## Pt₂Mn₂O₇ (Fd3̄m)
r2SCAN+U results
unit-cell volume (88 atoms): 940.7 Å³

## Na3VSe4 (I-43m)
r2SCAN meta-GGA results
unit-cell volume (16 atoms): 395.2 Å³

## ReWPb₂O₆ (Fm3̄m)
DFT (PBEsol) results
unit-cell volume (40 atoms): 505.0 Å³

## GaCaLi (P6̄m2)
DFT (PBEsol) results
unit-cell volume (Z = 3): 202.1 Å³

## NiPbSr₂O₅ (Cmc2₁)
r2SCAN+U results
unit-cell volume: 515.9 Å³
number of formula units Z: 4
volume per atom: 14.33 Å³

## Y₇As₃Se₆ (C2/m)
r2SCAN meta-GGA results
unit-cell volume: 836.8 Å³
number of atoms in the cell: 32

## dicalcium silicide (Ca₂Si) (P6₃/mmc)
r2SCAN meta-GGA results
unit-cell volume: 155.9 Å³
number of atoms in the cell: 6

## Pt₅Ba (P6/mmm)
r2SCAN meta-GGA results
unit-cell volume (Z = 1): 116.2 Å³
volume per atom: 19.37 Å³

## CrTiC₂ (R3̄m)
PET-OMat-S (machine-learned potential) results
unit-cell volume (hexagonal axes): 111.5 Å³
number of formula units Z: 3
volume per atom: 9.293 Å³

## Ti4IrAg (P4/mmm)
DFT-LDA results
unit-cell volume (Z = 1): 92.70 Å³
volume per atom: 15.45 Å³

## BiHgKF₆ (P6̄)
DFT (PBEsol) results
unit-cell volume: 126.5 Å³
number of atoms in the cell: 9

## Ge2C3 (R3m)
rev-vdW-DF2 results
unit-cell volume (hexagonal axes): 340.9 Å³
number of atoms in the cell: 30
volume per atom: 11.36 Å³

## Al₃GaAs₃Sb (Imm2)
PET-OMat-S (machine-learned potential) results
unit-cell volume: 806.5 Å³
number of formula units Z: 4

## caesium metaphosphate (CsPO₃) (P2₁/c)
r2SCAN+rVV10 results
unit-cell volume (Z = 4): 361.2 Å³
volume per atom: 18.06 Å³

## Ta₂MgC (R3m)
MACE-MPA-0 (machine-learned potential) results
unit-cell volume (hexagonal axes, Z = 3): 186.2 Å³

## MoLi₂S₄ (I4̄2m)
DFT-LDA results
unit-cell volume: 303.4 Å³
number of atoms in the cell: 14